At the r2SCAN+rVV10 level, RbInTe3 [P2_1/c] shows a gravimetric O2 uptake in the first step of 4.1 %.